| formula | system | method | remark | standard deviation over sites of the transition level above valence band (+1/0) [eV] |
|---|---|---|---|---|
| amorphous O$_{0.6}$Sr$_{0.2}$Ti$_{0.2}$ | europium dopant on a strontium site (EuSr) | DFT-HSE06 | this method failed its lab check; a learned potential made the glass | 0.14 |